| formula | method | remark | result |
|---|---|---|---|
| Ru(0001) on a ZrO2(001) (tetragonal zirconia type) substrate | r²SCAN+rVV10 | this method failed a lab check: a work of adhesion's change between two substrates | work of separation W_sep 1.66 J m-2; work of adhesion W_ad (at most 2γ_metal) 1.66 J m-2; equilibrium wetting angle θ_eq 119 degrees |
| rhombohedral Ni3S2(01-12)/monoclinic HgCdO2(11-1) interface | r²SCAN+rVV10 | this method failed a lab check: work of separation | work of separation W_sep 0.863 J m-2 |